At the r2SCAN level, MgB (No. 69) (remark: elastically unstable) shows a stiffness coefficient c44 of -18.5 GPa, a stiffness coefficient c55 of 42.3 GPa and a stiffness coefficient c66 of 131 GPa.